Simulation summary

[r²SCAN] scheelite-type hafnium silicate (HfSiO4) in I4₁/a, tetragonal: CV at 50 K = 9.0 J/(mol K), CV at 100 K = 30.6 J/(mol K), CV at 200 K = 71.4 J/(mol K), CV at 298 K = 97.8 J/(mol K), CV at 600 K = 131.4 J/(mol K), CV at 1000 K = 142.8 J/(mol K)
[r²SCAN] LaIr₂SnP (lanthanum iridium tin phosphide) in P4/nmm, tetragonal: E_hull = 8 meV atom⁻¹, atomisation energy per atom = 5.90 eV per atom, electronic DOS g(EF) = 0.33 per eV per atom, unenhanced Sommerfeld coefficient γ = 3.85 mJ/(mol K²), ρ = 11.37 g/cm3, heat of formation with spin-orbit effects included = -0.922 eV per atom